Computed values

hexagonal GaZnFe₄C₂ (P6̄m2) by r2SCAN meta-GGA → Fe 3d partial density of states at the Fermi level per eV per Fe atom 0.28, Zn 3d partial density of states at the Fermi level per eV per Zn atom 0.003, Ga 4s partial density of states at the Fermi level per eV per Ga atom 0.004, Ga 4p partial density of states at the Fermi level per eV per Ga atom 0.043, C 2p partial density of states at the Fermi level per eV per C atom 0.023
CaAg2MgCl6 (R3) by r2SCAN meta-GGA → Mg–Cl nearest-neighbor distance 2.51 Å, Ag–Cl nearest-neighbor distance 2.63 Å, Ca–Cl nearest-neighbor distance 2.71 Å
monoclinic BiInCa₂Sb (P2₁/m) by r²SCAN+rVV10 → average Ca Bader charge 1.40 e, average In Bader charge -0.11 e, average Bi Bader charge -0.97 e, average Sb Bader charge -1.72 e
tetragonal Pb₂CsCl₅ (I4/mcm) by r²SCAN+rVV10 and r²SCAN → electron Fröhlich coupling constant 4.90, electron polaron binding energy 106 meV, effective LO phonon energy ħω_LO 20 meV